Compound; Symmetry; Case; Theory; Remark; Result
LiMgAs; F-43m, no. 216; holes; HSE06+SOC; -; highest power factor over relaxation time (with a coefficient of at least 100 microvolt per K, 300 K) 10 ×10¹⁰ W/(m K² s)
2H-WSe2; P63/mmc; vacancy of W next to interstitial H; HSE06 hybrid DFT; another spin is within 0.1 eV; "net spin moment (charge +1) 0 μB; net spin moment (charge 0) 1 μB; net spin moment (charge -1) 0 μB"
Ag2PSe3; P212121, no. 19; -; r2SCAN meta-GGA; -; "bulk over shear modulus 2.45; longitudinal sound speed 3.00 km/s; transverse sound speed 1.54 km/s; mean sound speed 1.73 km/s; Debye temperature 180 K; minimum lattice thermal conductivity 0.42 W/(m K)"
Sb4TeSe3Cl4; P3m1, no. 156; -2.4% biaxial strain parallel to (0001), zero out-of-plane strain; rVV10; -; mean electron effective mass 0.20 m_e
Tl2Cu(CO3)2; P21/c, no. 14; -; r2SCAN+U; -; net magnetic moment 0.00 μB/atom
Sc4Ru2Zn; R-3m, no. 166; -; r2SCAN meta-GGA; -; "permittivity at 633 nm (ε1) -1.4; permittivity at 633 nm (ε2) 24"
MnAlCr4S8; F-43m, no. 216; at a temperature of 600 K; r2SCAN meta-GGA; -; "frequency below which heat is carried in 100 nm grains (50%) 73 cm-1; frequency below which heat is carried in 100 nm grains (90%) 197 cm-1"
Ni2AuCu8; C2/m, no. 12; -; EAM (force field); -; "shear modulus (Hill average) 40.83 GPa; Young's modulus (Hill average) 109.2 GPa; Poisson's ratio (Hill average) 0.338; longitudinal speed of sound in a polycrystal 4.032 km/s; transverse speed of sound in a polycrystal 1.996 km/s; elastic Debye temperature 290.4 K"